Simulation summary

When orthorhombic MnRhSi (space group Ima2) is calculated with r2SCAN meta-GGA, the ΔH$_{f}$ is -0.72 eV atom⁻¹. We ran r2SCAN meta-GGA on rhombohedral Cr$_{2}$GeN (space group R-3m) and found that its ΔH$_{f}$ is -0.35 eV atom⁻¹. We ran r2SCAN+rVV10 on monoclinic Cs$_{2}$N$_{2}$Tb$_{6}$Te$_{7}$ (space group C2/m) and found that its ΔH$_{f}$ is -1.77 eV atom⁻¹. We ran vdW-DF3-opt2 on monoclinic Ba$_{3}$Se$_{9}$Ta$_{2}$ (space group P2$_{1}$/c) and found that its ΔH$_{f}$ is -1.32 eV atom⁻¹. When monoclinic CuNbTe$_{2}$ (space group P2$_{1}$/m) is calculated with r2SCAN meta-GGA, the ΔH$_{f}$ is -0.40 eV atom⁻¹. We ran r2SCAN meta-GGA on cubic Al$_{16}$Os$_{7}$Sc$_{6}$ (space group Fm-3m) and found that its ΔH$_{f}$ is -0.66 eV atom⁻¹. When Cu3Au7Al2 (space group P-1) is calculated with r2SCAN meta-GGA, the ΔH$_{f}$ is -0.14 eV atom⁻¹. We ran r2SCAN meta-GGA on monoclinic OZn$_{2}$Zr$_{4}$ (space group C2/m) and found that its ΔH$_{f}$ is -1.02 eV atom⁻¹. We ran r2SCAN meta-GGA on hexagonal Ga$_{3}$PtSr$_{2}$ (space group P-6m2) and found that its ΔH$_{f}$ is -0.74 eV atom⁻¹. When monoclinic ClPmS (space group P2$_{1}$/c) is calculated with r2SCAN+rVV10, the ΔH$_{f}$ is -2.57 eV atom⁻¹. We ran r2SCAN+U+rVV10 on rhombohedral As$_{2}$Mg$_{9}$MnO$_{16}$ (space group R-3m) and found that its ΔH$_{f}$ is -2.62 eV atom⁻¹. When hexagonal Ge$_{3}$Mo$_{5}$ (space group P6$_{3}$/mcm) is calculated with BEEF-vdW, the ΔH$_{f}$ is 0.01 eV atom⁻¹.